Calculated properties

compound  case  functional  remark  result
amorphous Al₂₅Hf₁₂.₅O₆₂.₅  C at an interstitial site (Cᵢ)  HSE06 hybrid DFT  this method failed its lab check; a learned potential made the glass  standard deviation over sites of the transition level above valence band (-1/-4) 0.31 eV; standard deviation over sites of the transition level above valence band (+2/-2) 0.25 eV
amorphous Y2O3  C on O's site  HSE06 hybrid DFT  this method failed its lab check; a learned potential made the glass  standard deviation over sites of the transition level above valence band (0/-2) 0.16 eV; standard deviation over sites of the transition level above valence band (+1/-2) 0.15 eV